DFT results

- Tl5Br2F3 (C2/m): r²SCAN + spin-orbit coupling magnitude of the valence-band spin splitting 0.00 meV, coefficient α of the SOC-induced valence-band spin splitting 0.00 eV Å, energy separation of the spin-split conduction bands 0.00 meV, spin-splitting strength α in the conduction band 0.00 eV Å
- Cu2SeO4 (P213), temperature: 300: Boltzmann equation in PET-MAD, on a structure that the potential relaxed and DFT didn't directionally averaged lattice contribution to the thermal conductivity at 300 K (MLFF + BTE) 0.86 W m-1 K-1, MLIP-BTE lattice thermal conductivity κL in the best-conducting direction at 300 K 0.86 W m-1 K-1, smallest principal value of the MLIP-based BTE lattice thermal conductivity tensor at 300 K 0.86 W m-1 K-1, max-to-min anisotropy ratio of the phonon thermal conductivity at 300 K from BTE calculations with a machine-learned force field 1.00, Tr(κL)/3 of the isotope-pure crystal at 300 K from the phonon Boltzmann equation with an ML interatomic potential 0.86 W m-1 K-1, average phonon broadening relative to mode frequency at 300 K from the BTE with a machine-learning force field 5.70 %
- monoclinic Cs3BP2 (C2/c, No. 15), absolute temperature 300 K: r²SCAN+rVV10 50% thermal conductivity accumulation frequency 20 cm⁻¹, 90% thermal conductivity accumulation frequency 52 cm⁻¹
- monoclinic Pd8Pt2Ag (C2/m, No. 12): r²SCAN (remark: metallic, and in good metals electrons carry most of the heat) Pugh's ductility index (B/G) 3.39, longitudinal acoustic velocity 4.41 km s⁻¹, transverse acoustic velocity 2.03 km s⁻¹, average elastic wave velocity vm 2.28 km s⁻¹, θD 275 K, κ_min 0.77 W m-1 K-1
- triclinic RuMo2Se4 (P-1, No. 2), vacancy on the molybdenum sublattice, Wyckoff site 2i, x = 0.26, y = 0.46, z = 0.59: r²SCAN with HSE06 band edges (remark: further charges may be stable) luminescence band width at 300 K for capture of a hole by the defect with charge -2 0.16 eV
- (100) orthorhombic CePd2Sn3 surface (Pbcm, No. 57): r²SCAN electron work function 4.7 eV
- BeAl2SiO6 (Pmna), (012) surface: r²SCAN surface energy 1.6 J/m²
- PdPt4S5 (P42/mmc): r²SCAN B0 137 GPa
- tetragonal CaNi2Ge2 (I4/mmm, No. 139): r²SCAN ρph(300 K) along the best-conducting direction (r2SCAN, SOC-corrected where applicable) 16.68 μΩ·cm
- tetragonal CePd2P2 (I4/mmm, No. 139): r²SCAN lightness (L*) 75, a* coordinate in CIELAB color space -3, CIE 1976 b* coordinate 9, CIELAB chroma C* 10
- amorphous Si4N2O5, yttrium at the silicon position, average over sites, Fermi level at the valence band maximum, relative to hcp Y and Si: r²SCAN (remark: the same calculation in HSE06 failed its lab check in oxides; a learned potential made the glass) formation energy E^f[X^q] at q = 0 1.31 eV, formation energy E^f[X^q] at q = -1 2.20 eV
- tetragonal Ba2MgZn3Ge4 (P-4m2, No. 115): r²SCAN lightness (L*) 74, a* coordinate in CIELAB color space 1, CIE 1976 b* coordinate -6, CIELAB chroma C* 6